DFT results

compound; theory; conduction band offset of the film with respect to the substrate [eV]
ZnAl2O4 (111)/BiNbO4 (010) heterojunction; r2SCAN+rVV10 with HSE06 band edges; 1.74
Y2MoO6 (100)/rhombohedral LaAlO3 (01-12) heterojunction; r2SCAN+rVV10 with HSE06 band edges; -1.89